Computed values

r²SCAN predicts that CuPdYCa (Amm2, No. 38) has a ΔH_f of -0.49 eV/atom.